Computed values

We ran DFT (PBE) on NiFe (R-3m) and found that its magnetic moment is 3.22 μB/formula unit.
We ran r²SCAN+rVV10 on KSi$_3$P$_3$ (Pmn2$_1$) and found that its net moment per formula unit is 0.00 μB.
We ran revPBE on B2 FeCo and found that its net magnetic moment per formula unit is 4.55 μB.
We ran r²SCANh on In$_{26}$CN$_{27}$ (F$\bar{4}$3m) and found that its magnetic moment per formula unit is 0.00 μB.
When ZnO (F$\bar{4}$3m) is calculated with r2SCAN meta-GGA, the net magnetic moment is 0.00 μB/formula unit.
When Ho$_2$Ti$_2$O$_7$ (Fd$\bar{3}$m) is calculated with HSE06 hybrid DFT (remark: 4f moments left out), the magnetic moment per formula unit is 0.00 μB.
We ran HSE06 hybrid DFT on CoTeO4 (P21/c) and found that its total magnetic moment is 0.00 μB/formula unit.
When NaMnS$_2$O$_8$ (P321) is calculated with r2SCAN meta-GGA (remark: another spin order may be lower), the total magnetic moment per formula unit is 4.00 μB.
We ran r²SCAN+rVV10 on FeAlO$_2$(OH)$_2$ (Pm) and found that its total spin moment is 0.00 μB per formula unit.
We ran r2SCAN meta-GGA on orthorhombic PtSi (Pnma) and found that its magnetic moment is 0.00 μB per formula unit.
We ran r²SCAN+U on KCo(SO$_4$)$_2$ (P$\bar{1}$) and found that its magnetic moment is 0.00 μB/formula unit.
When VO(PO$_4$) (C2) is calculated with r2SCAN meta-GGA, the total spin moment is 0.00 μB/formula unit.